Computed values

The (001) surface of L10 CoNi in P4/mmm (ending in Co over Ni) was studied in r²SCAN, where its work function equals 4.46 eV.
The (11-20) surface of Ti4SnBiN2 in P-6m2 (8.0 Å film) was studied in AM05, where its work function equals 3.38 eV.
Within PBEsol, a (010)-oriented surface of Au$_3$InSbBi in P2$_1$/m (6.1-Å-thick slab) is found to have a work function of 4.44 eV.
A (201)-oriented surface of Y$_5$Ag$_2$Sb$_2$ in Cmce was studied in r2SCAN+rVV10, where its work function equals 3.36 eV.
A (2$\bar{1}$$\bar{1}$2)-oriented surface of Sc$_4$TiGe$_3$ in P$\bar{3}$1m was studied in r²SCAN, where its work function equals 3.67 eV.
The (001) surface of V8Mo3 in C2/m (11.3 Å film) was studied in PBEsol, where its work function equals 4.05 eV.
Within r²SCAN, a (110)-oriented surface of Sr$_2$PtIrO$_6$ in C2/m (Pt-terminated, with O beneath) is found to have a work function of 4.69 eV.
A (001)-oriented surface of YZrGe in I4/mmm (7.9-Å-thick slab) was studied in r2SCAN+SOC, where its work function equals 2.74 eV.
Within r²SCAN, a (001)-oriented surface of Ir$_3$Si in I4/mcm (IrSi-terminated, with 2 Ir beneath) is found to have a work function of 4.73 eV.
Within r²SCAN, a (012)-oriented surface of HfRhGe in Pnma is found to have a work function of 4.03 eV.
Within r²SCAN, a (10$\bar{1}$1)-oriented surface of Co$_5$Ge$_3$ in P6$_3$/mcm (9.3-Å-thick slab) is found to have a work function of 4.47 eV.
A (101)-oriented surface of α-molybdenum disilicide (Si-terminated, with Mo beneath) was studied in r²SCAN, where its work function equals 5.07 eV. In the lab, MoSi2 (I4/mmm) shows a work function of 4.73 eV.
A (10$\bar{1}$2)-oriented surface of ThFe$_3$Hg$_2$ in P6/mmm was studied in r²SCAN, where its work function equals 3.99 eV.
Within r²SCAN, a (010)-oriented surface of YNiSi$_3$ in Cmmm (terminated by 2 Si, with Ni beneath) is found to have a work function of 5.30 eV.
Within HSE06, a (101)-oriented surface of IrPtSn$_4$ in P4/mmm (7.4-Å-thick slab) (remark: doubtful) is found to have a work function of 4.19 eV.
A (100)-oriented surface of AgIn$_3$Sb$_2$Te$_2$ in P$\bar{4}$m2 (AgInSbTe-terminated, with In$_2$SbTe beneath) was studied in r2SCAN+rVV10, where its work function equals 4.84 eV.
Within r²SCAN, the (10-10) surface of La2Au4SnBi in P-3m1 (ending in SnBi over LaAu2) is found to have a work function of 4.46 eV.
Within HSE06, a (100) surface slab of MgScHf (roughly 8 Å in thickness, outermost Mg sites occupied by In) is found to have a work function of 3.29 eV.
Within r2SCAN+D3(BJ), the (010) surface of TaMoN in Cm (7.3 Å film) is found to have a work function of 3.85 eV.
Within r²SCAN, the (001) surface of LaPdCd2 in Cmcm (ending in Cd over LaPd) is found to have a work function of 3.77 eV.
A (10$\bar{1}$0)-oriented surface of Pt$_5$Al in P$\bar{6}$2m (8.3-Å-thick slab) was studied in PBEsol, where its work function equals 5.39 eV.
Within r²SCAN, the (0001) surface of Ta2N in P-31m (ending in 3 Ta over 2 N) is found to have a work function of 4.87 eV.
Within r2SCAN+rVV10, a (010)-oriented surface of TaSe$_5$ in Cmcm (terminated by 2 Se, with Se beneath) is found to have a work function of 4.38 eV.
Within HSE06, the (100) surface of NbRh in Pmma (13.6 Å film) is found to have a work function of 4.29 eV.
A (0001)-oriented surface of Pd$_3$NiSb$_8$ in R$\bar{3}$ (3.7-Å-thick slab) was studied in LDA (remark: doubtful), where its work function equals 4.55 eV.
A (10$\bar{1}$)-oriented surface of La$_2$IrAgZn in P2$_1$/m (LaAg-terminated, with La beneath) was studied in r²SCAN, where its work function equals 2.80 eV.
A (11$\bar{2}$3)-oriented surface of Sr$_2$Pb in P6$_3$/mmc was studied in r²SCAN, where its work function equals 2.59 eV.
Within HSE06, a (110)-oriented surface of Y$_2$InN in Cmcm (10.3-Å-thick slab) is found to have a work function of 3.06 eV.
Within r²SCAN, a (11$\bar{2}$1)-oriented surface of NdAuIn in P$\bar{6}$2m (AuIn-terminated, with Nd beneath) is found to have a work function of 3.96 eV.
A (011)-oriented surface of LuGa$_2$ in Imma (Ga-terminated, with Ga and Lu beneath) was studied in r²SCAN, where its work function equals 4.41 eV.
Within r²SCAN, a (111)-oriented surface of CsCl-type ScCo (Sc-terminated, with Co beneath) is found to have a work function of 2.90 eV.
Within r²SCAN, a (001)-oriented surface of Ca$_5$Au$_3$ in I4/mcm (terminated by half a plane of Au, with 2 Ca beneath) is found to have a work function of 3.07 eV.